{"formula": "tetragonal HfPdAu", "sg": "I4mm, No. 107", "xc": "DFT-HSE06", "cell volume V (Z = 2) [Å³]": 105.4}